C8H12CdN8O4 (space group P21/c) was studied in r²SCAN+rVV10 shifted to the HSE06 gap, where its refractive index at long wavelengths equals 1.78, its electronic permittivity equals 3.16, its refractive index at 589 nm equals 1.83, its birefringence at long wavelengths equals 0.359, its birefringence at 589 nm equals 0.422 and its Abbe number equals 19.
Y3BSe6 (space group Cmc21) was studied in r²SCAN+rVV10 shifted to the HSE06 gap, where its refractive index at long wavelengths equals 2.62, its electronic permittivity equals 6.88, its refractive index at 589 nm equals 2.84, its birefringence at long wavelengths equals 0.068, its birefringence at 589 nm equals 0.099 and its onset of direct absorption at 1 per μm equals 2.55 eV.
Within r²SCAN shifted to the HSE06 gap, AuIrS4 (space group P2/m) is found to have a refractive index at long wavelengths of 3.51, an electronic permittivity of 12.3, a refractive index at 589 nm of 4.03, a birefringence at long wavelengths of 0.713, a birefringence at 589 nm of 1.577 and an onset of direct absorption at 1 per μm of 1.57 eV.
BaLaCuS3 (space group Pnma) was studied in r²SCAN+rVV10 shifted to the HSE06 gap, where its refractive index at long wavelengths equals 2.37, its electronic permittivity equals 5.63, its refractive index at 589 nm equals 2.56, its birefringence at long wavelengths equals 0.099, its birefringence at 589 nm equals 0.157 and its onset of direct absorption at 1 per μm equals 2.28 eV.
double perovskite Sr2LuBiO6 was studied in r²SCAN shifted to the HSE06 gap, where its refractive index at long wavelengths equals 2.01, its electronic permittivity equals 4.04, its refractive index at 589 nm equals 2.07, its birefringence at long wavelengths equals 0.011, its birefringence at 589 nm equals 0.012 and its Abbe number equals 22.
La2CdO2Se2 (space group P42/nmc) was studied in r²SCAN shifted to the HSE06 gap, where its refractive index at long wavelengths equals 2.39, its electronic permittivity equals 5.70, its refractive index at 589 nm equals 2.52, its birefringence at long wavelengths equals 0.031, its birefringence at 589 nm equals 0.046 and its Abbe number equals 13.
Ho2O2Se (space group P-3m1) was studied in r²SCAN shifted to the HSE06 gap, where its refractive index at long wavelengths equals 2.24, its electronic permittivity equals 5.02, its refractive index at 589 nm equals 2.31, its birefringence at long wavelengths equals 0.036, its birefringence at 589 nm equals 0.037 and its Abbe number equals 25.
Rb3PrSm2Te6 (space group C2/m) was studied in r²SCAN+rVV10 shifted to the HSE06 gap, where its refractive index at long wavelengths equals 2.48, its electronic permittivity equals 6.16, its refractive index at 589 nm equals 2.81, its birefringence at long wavelengths equals 0.168, its birefringence at 589 nm equals 0.316 and its onset of direct absorption at 1 per μm equals 2.67 eV.
Cs2Ce2Se5 (space group Cmce) was studied in r²SCAN+rVV10 shifted to the HSE06 gap, where its refractive index at long wavelengths equals 3.08, its electronic permittivity equals 9.46, its refractive index at 589 nm equals 2.69, its birefringence at long wavelengths equals 0.808, its birefringence at 589 nm equals 0.268 and its onset of direct absorption at 1 per μm equals 1.15 eV.
RbAuI2Br (space group C2/m) was studied in r²SCAN+rVV10 shifted to the HSE06 gap, where its refractive index at long wavelengths equals 3.25, its electronic permittivity equals 10.6, its birefringence at long wavelengths equals 1.765, its birefringence at 589 nm equals 1.205 and its onset of direct absorption at 1 per μm equals 0.74 eV.
SnAs2Se4 (space group Cmcm) was studied in r²SCAN shifted to the HSE06 gap, where its refractive index at long wavelengths equals 5.44, its electronic permittivity equals 29.6, its refractive index at 589 nm equals 4.84, its birefringence at long wavelengths equals 1.752, its birefringence at 589 nm equals 0.867 and its onset of direct absorption at 1 per μm equals 0.72 eV.
Within r²SCAN shifted to the HSE06 gap, stannite Cu2ZnSiS4 (space group I-42m) is found to have a refractive index at long wavelengths of 2.50, an electronic permittivity of 6.24, a refractive index at 589 nm of 2.64, a birefringence at long wavelengths of 0.066, a birefringence at 589 nm of 0.080 and an onset of direct absorption at 1 per μm of 2.67 eV.
Na4SrGe2Se6 (space group C2) was studied in r²SCAN+rVV10 shifted to the HSE06 gap, where its refractive index at long wavelengths equals 2.26, its electronic permittivity equals 5.12, its refractive index at 589 nm equals 2.40, its birefringence at long wavelengths equals 0.122, its birefringence at 589 nm equals 0.119 and its Abbe number equals 11.
Within r²SCAN shifted to the HSE06 gap, Li6PuO6 (space group R-3m) is found to have a refractive index at long wavelengths of 1.82, an electronic permittivity of 3.31, a refractive index at 589 nm of 1.86, a birefringence at long wavelengths of 0.099, a birefringence at 589 nm of 0.111 and a Abbe number of 25.
Within r²SCAN+U shifted to the HSE06 gap, NiRhF4 (space group P-1) is found to have a refractive index at long wavelengths of 1.88, an electronic permittivity of 3.53, a refractive index at 589 nm of 1.94, a birefringence at long wavelengths of 0.356, a birefringence at 589 nm of 0.445 and a Abbe number of 17.
CsInCl4 (space group I41/a) was studied in r²SCAN+rVV10 shifted to the HSE06 gap, where its refractive index at long wavelengths equals 1.65, its electronic permittivity equals 2.71, its refractive index at 589 nm equals 1.67, its birefringence at long wavelengths equals 0.004, its birefringence at 589 nm equals 0.004 and its Abbe number equals 40.
RbNa2LaCl6 (space group R3) was studied in r²SCAN+rVV10 shifted to the HSE06 gap, where its refractive index at long wavelengths equals 1.61, its electronic permittivity equals 2.58, its refractive index at 589 nm equals 1.62, its birefringence at long wavelengths equals 0.006, its birefringence at 589 nm equals 0.006 and its Abbe number equals 50.
RbFe2Cl6 (space group C2) was studied in r²SCAN+U+rVV10 shifted to the HSE06 gap, where its refractive index at long wavelengths equals 1.73, its electronic permittivity equals 3.01, its refractive index at 589 nm equals 1.82, its birefringence at long wavelengths equals 0.037, its birefringence at 589 nm equals 0.075 and its onset of direct absorption at 1 per μm equals 2.53 eV.
Cs2SrTiCl6 (space group Fm-3m) was studied in r²SCAN+U+rVV10 shifted to the HSE06 gap, where its refractive index at long wavelengths equals 1.71, its electronic permittivity equals 2.92, its refractive index at 589 nm equals 1.74, its Abbe number equals 34, its onset of direct absorption at 1 per μm equals 2.87 eV and its calculated onset above band gap equals 0.20 eV.
LaBiO2Br2 (space group P4mm) was studied in r²SCAN+rVV10 shifted to the HSE06 gap, where its refractive index at long wavelengths equals 2.29, its electronic permittivity equals 5.23, its refractive index at 589 nm equals 2.38, its birefringence at long wavelengths equals 0.115, its birefringence at 589 nm equals 0.129 and its Abbe number equals 19.
Within r²SCAN+rVV10 shifted to the HSE06 gap, BaAu2GeSe2S2 (space group C2) is found to have a refractive index at long wavelengths of 2.64, an electronic permittivity of 6.95, a refractive index at 589 nm of 2.90, a birefringence at long wavelengths of 0.197, a birefringence at 589 nm of 0.249 and an onset of direct absorption at 1 per μm of 2.45 eV.
Within r²SCAN+rVV10 shifted to the HSE06 gap, ordered BaAs0.5P0.5 (space group Cm) is found to have a refractive index at long wavelengths of 3.19, an electronic permittivity of 10.1, a refractive index at 589 nm of 3.12, a birefringence at long wavelengths of 0.418, a birefringence at 589 nm of 0.516 and an onset of direct absorption at 1 per μm of 0.71 eV.
BaDy2Te4 (space group Pnma) was studied in r²SCAN+rVV10 shifted to the HSE06 gap, where its refractive index at long wavelengths equals 2.76, its electronic permittivity equals 7.63, its refractive index at 589 nm equals 3.20, its birefringence at long wavelengths equals 0.066, its birefringence at 589 nm equals 0.176 and its onset of direct absorption at 1 per μm equals 2.10 eV.
CsRbNaAs (space group P-3m1) was studied in r²SCAN+rVV10 shifted to the HSE06 gap, where its refractive index at long wavelengths equals 2.61, its electronic permittivity equals 6.79, its refractive index at 589 nm equals 3.00, its birefringence at long wavelengths equals 0.074, its birefringence at 589 nm equals 0.061 and its onset of direct absorption at 1 per μm equals 1.12 eV.